Stillinger-Weber (force field) gives Zn5S4Se (space group I-4) a volume of the unit cell of 411.7 Å³, a number of formula units Z of 2 and a volume per atom of 20.59 Å³.
DFT-r2SCAN predicts that cubic perovskite BZO has a volume of the unit cell of 74.40 Å³, a number of atoms in the cell of 5 and a volume per atom of 14.88 Å³.
HSE03 predicts that intermetallic Rh6ZnPt (space group Cmmm, no. 65) has a volume of the unit cell of 219.8 Å³, a number of formula units Z of 2 and a volume per atom of 13.74 Å³.
r2SCAN+rVV10 gives Lu2AsO4(N3) (space group P-1) a volume of the unit cell of 275.0 Å³ and a number of formula units Z of 2.
DFT-PBE gives ScIn2GaO6 (space group P-6m2) a volume of the unit cell (Z = 1) of 126.3 Å³.
DFT-r2SCAN predicts that HgInGa4Se8 (mercury indium gallium selenide) (space group P-42m, no. 111) has a volume of the unit cell of 373.8 Å³ and a number of atoms in the cell of 14.
DFT-r2SCAN gives Nb8In (space group I4/mmm) a volume of the unit cell (18 atoms) of 332.1 Å³.
optB86b-vdW gives NbW2MoS8 (niobium tungsten molybdenum sulfide) (space group P3m1, no. 156) a volume of the unit cell of 219.2 Å³, a number of atoms in the cell of 12 and a volume per atom of 18.27 Å³.
PBE+D3(BJ) predicts that BiSb3Se6 (space group R3m, no. 160) has a volume of the unit cell (hexagonal axes) of 801.2 Å³, a number of atoms in the cell of 30 and a volume per atom of 26.71 Å³.
PET-MAD-S 1.6 (machine-learned potential) gives rhombohedral ScCuO2 a volume of the unit cell (hexagonal axes) of 152.4 Å³ and a number of atoms in the cell of 12.
DFT-r2SCAN gives intermetallic Ti3NbMoAl (space group I4/mmm, no. 139) a volume of the unit cell (Z = 4) of 396.2 Å³.
DFT-r2SCAN gives Ta3SnC2S2 (space group R-3m, no. 166) a volume of the unit cell (hexagonal axes) of 373.4 Å³ and a number of atoms in the cell of 24.
HISS gives Pt5SnSi (platinum tin silicide) (space group P4/mmm, no. 123) a volume of the unit cell (7 atoms) of 109.3 Å³.
DFT-PBEsol predicts that KYIn2I2Cl4 (space group P1, no. 1) has a volume of the unit cell of 355.0 Å³ and a number of formula units Z of 1.
DFT-r2SCAN predicts that intermetallic Mg5RhIr2 (space group Pbam, no. 55) has a volume of the unit cell (Z = 2) of 252.8 Å³.
MACE-MPA-0 (machine-learned potential) gives CaPbTi2O6 (space group P4/mmm) a volume of the unit cell of 121.6 Å³ and a number of formula units Z of 1.
DFT-r2SCAN gives hafnium germanate (space group I-4m2, no. 119) a volume of the unit cell of 146.8 Å³ and a number of formula units Z of 2.
DFT-r2SCAN gives CsTaSe3 (space group Cmc21) a volume of the unit cell (Z = 4) of 636.0 Å³.
HSE06+D3 gives C4H11NO2S (space group Pmn21) a volume of the unit cell (38 atoms) of 323.3 Å³.
DFT-r2SCAN predicts that Ga2AlPSb2 (space group P3m1) has a volume of the unit cell of 155.4 Å³ and a number of atoms in the cell of 6.
r2SCAN+rVV10 predicts that Gd2BiI2 (gadolinium bismuth iodide) (space group P-3m1, no. 164) has a volume of the unit cell (5 atoms) of 180.0 Å³.
RPBE gives blue gold (AuIn2) a volume of the unit cell (12 atoms) of 311.6 Å³.
DFT-r2SCAN gives intermetallic RuPt6Ni (space group P4/mmm, no. 123) (remark: doubtful) a volume of the unit cell (8 atoms) of 117.8 Å³.
MACE-MPA-0+D3(BJ) (machine-learned potential) gives Na2Bi2SO3 (space group Imm2, no. 44) a volume of the unit cell of 309.1 Å³ and a number of formula units Z of 2.
DFT (LDA) predicts that CsRbO2 (cesium rubidium oxide) (space group Imm2, no. 44) has a volume of the unit cell of 172.7 Å³ and a number of atoms in the cell of 8.
PET-MAD-S 1.6 (machine-learned potential) predicts that ZnCdGa4Se8 (zinc cadmium gallium selenide) (space group C2, no. 5) has a volume of the unit cell of 705.4 Å³, a number of atoms in the cell of 28 and a volume per atom of 25.19 Å³.
DFT-r2SCAN gives Sm3Ge6N11 (space group P4bm, no. 100) a volume of the unit cell (Z = 2) of 548.0 Å³.
DFT-r2SCAN predicts that intermetallic Zr3Cu (space group Imm2, no. 44) has a volume of the unit cell (Z = 2) of 162.6 Å³ and a volume per atom of 20.32 Å³.
DFT-r2SCAN predicts that OsRuRh8 (space group P2/m) has a volume of the unit cell (10 atoms) of 137.3 Å³.
DFT-PBE predicts that yttrium monoaluminate (space group R32, no. 155) has a volume of the unit cell (hexagonal axes) of 349.1 Å³ and a number of formula units Z of 6.
DFT-HSE06 gives intermetallic Pt3In (space group Cmmm, no. 65) a volume of the unit cell (Z = 2) of 129.7 Å³.
DFT-HSE06 gives CmPt2 (space group Fd-3m) a volume of the unit cell (24 atoms) of 457.4 Å³.